DFT results

When CaNb2S6 (calcium niobium sulfide) [C2/m] is calculated with MS-B86bl, the mean electron mass is 1.07 m_e.
When Pb5SeTe4 [R3m] is calculated with r2SCAN+rVV10, the mean electron mass is 0.32 m_e.
When CrPTeS3 [C2/m] is calculated with r2SCAN+rVV10, the mean electron mass is 0.72 m_e.
We ran optPBE-vdW on AgBiTe2 (silver bismuth telluride) [R3m] and found that its mean electron mass is 0.46 m_e.
We ran DFT-r2SCAN on Cs4CdSc2Cl12 (cesium cadmium scandium chloride) [R-3m] (remark: doubtful) and found that its mean electron mass is 2.40 m_e.
When Tl2Cu2ZrSe4 [C2/m] is calculated with DFT-r2SCAN, the mean electron mass is 0.48 m_e.
We ran LAK on Sr4SnGeO8 [Cmmm] and found that its mean electron mass is 0.39 m_e.
When K5H3Cl2 [C2/m] is calculated with r2SCAN+rVV10, the mean electron mass is 0.74 m_e.
When Zr3S2Se4 [P3m1] is calculated with DFT (LDA) (remark: doubtful: the gap is so narrow that the bands may be inverted), the mean electron mass is 0.49 m_e.
We ran r2SCAN+rVV10 on Bi2CuF12 (bismuth copper fluoride) [P-1] and found that its mean electron mass is 3.50 m_e.
When AuGa5Te8 (gold gallium telluride) [C2] is calculated with r2SCAN+rVV10, the mean electron mass is 0.18 m_e.
We ran DFT-PBEsol on MgZn2CdS2Se2 [Pm] and found that its mean electron mass is 0.14 m_e.
When Ca2MgS3 (calcium magnesium sulfide) [Cc] is calculated with DFT-PBEsol, the mean electron mass is 0.33 m_e.
We ran r2SCAN+U on HgNiOsO6 (mercury nickel osmium oxide) [P312] and found that its mean electron mass is 0.92 m_e.
When Cs3Ho2ScTe6 (cesium holmium scandium telluride) [C2/m] is calculated with r2SCAN+rVV10, the mean electron mass is 0.52 m_e.
We ran r2SCAN+U on Li3Cr4O8 [R-3m] and found that its mean electron mass is 22.00 m_e.